Computed values

AgMgGaSe3 [Cm] by r²SCAN+rVV10 and r²SCAN -> elastic constant C11 86.8 GPa, elastic constant C12 34.8 GPa, elastic constant C13 46.5 GPa, elastic constant C22 79.9 GPa, elastic constant C23 45.1 GPa, elastic constant C33 86.2 GPa
Bi2Se3 on phosphorene by r²SCAN+rVV10 with HSE06 band edges (remark: unreliable, as it has next to no gap) -> conduction-band edge of Bi2Se3 above that of phosphorene -1.53 eV
Rh(001) bonded to MgTiO3(0001) (ilmenite type) by r²SCAN+rVV10 with HSE06 band edges -> electron barrier height 1.85 eV
CaNpO4 [C2/m] by Boltzmann equation in r²SCAN+rVV10 -> proportion of κL due to wave-like phonon tunnelling at room temperature (Boltzmann equation, r2SCAN) 2.71 %, average phonon broadening relative to mode frequency at room temperature from the BTE with the r2SCAN functional 1.94 %
TmMg3 [Pm-3m] by HSE06 (remark: doubtful: the run may have ended in a false, metastable or unconverged electronic or spin state) -> DOS near EF (about ±0.2 eV) 2.322 states/eV per atom, spin polarization around the Fermi energy -74.19 %, maximum site-projected spin moment 1.592 μB
YMoN3 [P21/m] by r2SCAN -> calculated lowest direct bandgap 1.587 eV
triclinic bismuth nickelate by r²SCAN+U -> volume per atom 11.8 Å³ per atom
Mn2O3F [Amm2] by r²SCAN+U -> volume per atom 10.0 Å³ per atom
Y2Ni3ZnGe4 [P-4m2] by r2SCAN -> volume per atom 16.2 Å³ per atom
defect chalcopyrite magnesium gallium selenide by r²SCAN+rVV10 and r²SCAN (remark: signs depend on the cell's orientation) -> piezoelectric strain constant d14 3.8 pC/N, piezoelectric strain constant d15 -0.2 pC/N, piezoelectric strain constant d31 -1.0 pC/N, piezoelectric strain constant d36 7.3 pC/N
Fr2KZnF6 [Fm-3m] by r2SCAN -> plasma frequency 0.78 eV, RMS Fermi velocity 0.64 ×10⁵ m/s, interconnect figure of merit ρλ 55.1 ×10⁻¹⁶ Ω m², spin polarisation of the current -100 %
K3RbGe2As4 [Cm], +2% uniaxial deformation along [100] by HSE06 -> calculated Eg 1.59 eV
Zr6O [P-31m] by r2SCAN -> ρ(300 K) 54.0 μΩ·cm
La3NbO7 [Cmcm], p-type carriers by HSE06+SOC -> 900 K Seebeck coefficient when doped to 1e+18 carriers per cubic centimeter 753 μV K⁻¹, 900 K Seebeck coefficient when doped to 1e+19 carriers per cubic centimeter 554 μV K⁻¹, 900 K Seebeck coefficient when doped to 1e+20 carriers per cubic centimeter 357 μV K⁻¹, 900 K Seebeck coefficient when doped to 1e+21 carriers per cubic centimeter 169 μV K⁻¹
GeSi2H [P-3m1] by r²SCAN+rVV10 shifted to the HSE06 gap -> ordinary refractive index at 589 nm 3.45, nc(589 nm) 2.98
C3H12CuN2O9S [P-1] by r²SCAN+rVV10 -> calculated Eg 1.45 eV
MgHgZn2S4 [I-42m], antisite Zn on the Mg sublattice, optimal growth conditions for forming the defect by r²SCAN with HSE06 band edges (remark: further charges may be stable) -> defect formation enthalpy with the Fermi energy at midgap -0.04 eV
Y2GaSb [Cmcm] by r²SCAN+rVV10 -> resistivity–mean free path product along the worst axis 128 ×10⁻¹⁶ Ω m²
AgInSeS [Cc], In-site vacancy by r²SCAN+rVV10 with HSE06 band edges (remark: further charges may be stable) -> E_ZPL (electron capture, initial charge 0) 0.62 eV, Franck–Condon relaxation energy on electron trapping by the 0 charge state 0.13 eV, luminescence band maximum for radiative capture of an electron by the defect with charge 0 0.49 eV, emission linewidth at room temperature for electron capture by the 0 charge state 0.20 eV
Ca3PtZn8 [R-3m] by r2SCAN -> ⟨q_Bader⟩(Ca) 1.35 e, ⟨q_Bader⟩(Pt) -1.57 e, ⟨q_Bader⟩(Zn) -0.31 e
Zr2AuSb3 [P-4m2] by r2SCAN -> optical reflectivity R at 450 nm 45 %, optical reflectivity R at 550 nm 42 %, optical reflectivity R at 633 nm 50 %, optical reflectivity R at 650 nm 52 %
W2SnS5Te [Cm] by r2SCAN -> calculated Eg 0.40 eV
SrNiGa2Ge(103) [I4mm], spin polarisation off by r2SCAN -> surface energy γ 0.99 J/m2
Ga0.75V0.25N [P63mc], random alloy by r2SCAN -> average sphere-integrated spin moment magnitude per V atom 1.41 μB